* Ag2CuMn (P4/mmm, #123): PBE (remark: not the ground state) unit cell volume 63.07 Å³, number of formula units Z 1, volume per atom 15.77 Å³
* InNi2Sb (P-6m2, #187): PET-OMat-S (machine-learned potential) unit cell volume 69.72 Å³, number of formula units Z 1, volume per atom 17.43 Å³
* In3AsSb2 (P3m1, #156): PBEsol unit cell volume (Z = 1) 194.9 Å³
* BN (F-43m): r2SCAN unit cell volume 47.04 Å³, number of atoms in the cell 8
* PtTiSe4 (P2/m, #10): PBE+D3(BJ) unit cell volume 124.1 Å³, number of formula units Z 1
* AlGaO3 (Pm-3m, #221): MACE-MPA-0 (machine-learned potential) unit cell volume (Z = 1) 51.13 Å³
* trisodium orthovanadate (Na3VO4) (P-43m, #215): r2SCAN unit cell volume 117.2 Å³, number of formula units Z 1
* Ni6ZnGa8 (Pm-3m): r2SCAN unit cell volume (15 atoms) 191.5 Å³